Simulation summary

According to MS2, B1 FeO (remark: other calculations of this phase find no net moment) has a total magnetic moment of 4.00 μB per formula unit. According to r²SCAN, Cs2TlVO4 (P21/m) has a total magnetic moment of 0.00 μB per formula unit. According to HSE06, orthorhombic GeSeS (I212121) has a total magnetic moment of 0.00 μB per formula unit. According to r²SCAN, geikielite (MgTiO3) has a total magnetic moment of 0.00 μB per formula unit. At the r2SCAN-L level, CuIn2PtO6 (R3) (remark: another spin order may be lower) shows a total magnetic moment of 1.0 μB per formula unit. At the r2SCAN+U level, monoclinic FrMn(SeO4)2 (C2/m) shows a total magnetic moment of 0.00 μB per formula unit. According to HSEsol, tetragonal Rb2HgPdCl6 (I4/mmm) has a total magnetic moment of 0.00 μB per formula unit. According to r²SCAN, tetragonal BiCuCl4 (I41/a) has a total magnetic moment of 0.00 μB per formula unit. According to PBE+U, BaCoV3O10 (P-1) has a total magnetic moment of 0.00 μB per formula unit. According to r2SCAN+rVV10, AlP (P63mc) has a total magnetic moment of 0.00 μB per formula unit. According to r²SCAN, monoclinic Ni6Ir (C2/c) has a total magnetic moment of 5.22 μB per formula unit. At the r2SCAN+rVV10 level, cubic Mg2PtAu (Fm-3m) shows a total magnetic moment of 0.00 μB per formula unit. At the r2SCAN+rVV10 level, orthorhombic KBe2CN3 (Cmcm) shows a total magnetic moment of 0.00 μB per formula unit. At the r2SCAN+U level, orthorhombic Mn2AlO2F3 (Pca21) shows a total magnetic moment of 0.00 μB per formula unit. At the r²SCAN level, orthorhombic BaZnOSe (Cmcm) shows a total magnetic moment of 0.00 μB per formula unit. At the HSE06 level, orthorhombic LiFeO3 (Pnna) (remark: not the ground state) shows a total magnetic moment of 3.0 μB per formula unit. At the r²SCAN level, tetragonal Ta8CoSiSb4H2 (I422) shows a total magnetic moment of 0.00 μB per formula unit. According to LDA, CsCl-type ZrZn has a total magnetic moment of 0.00 μB per formula unit. According to PBEsol+SOC, UPtGa5 (P4/mmm) (remark: not the ground state; doubtful) has a total magnetic moment of 0.64 μB per formula unit. According to PBE0, Zr3GeO8 (I-42m) has a total magnetic moment of 0.00 μB per formula unit. According to PBE, Co3Pt3Cu6B5 (P-62m) has a total magnetic moment of 0.00 μB per formula unit. According to r2SCAN+U, cubic Rb2MnVCl6 (Fm-3m) has a total magnetic moment of 8.0 μB per formula unit. At the r²SCAN level, tetragonal Hf2Be2In (P4/mbm) shows a total magnetic moment of 0.00 μB per formula unit. At the r²SCAN level, tetragonal ScHf2Zn (I4/mmm) shows a total magnetic moment of 0.1 μB per formula unit. According to r²SCAN, KHSeO3 (P-1) has a total magnetic moment of 0.00 μB per formula unit. According to r2SCAN+SOC, tetragonal MgSc2Co (P4/mmm) has a total magnetic moment of 1.04 μB per formula unit. At the r²SCAN level, monoclinic CsUO3Cl (P21/m) shows a total magnetic moment of 0.00 μB per formula unit. At the r2SCAN+rVV10 level, rhombohedral Ca2AsCl (R-3m) shows a total magnetic moment of 0.00 μB per formula unit. According to r2SCAN+rVV10, Fr2AgCl4 (P4/mmm) has a total magnetic moment of 0.00 μB per formula unit. At the PBEsol level, tetragonal NaLaRu2O6 (P4/mmm) (remark: another spin order may be lower) shows a total magnetic moment of 0.64 μB per formula unit. At the r²SCAN level, tetragonal MnNi2Al5 (I4/mmm) shows a total magnetic moment of 2.69 μB per formula unit. At the HSE06+D3 level, zircon ScVO4 shows a total magnetic moment of 0.00 μB per formula unit.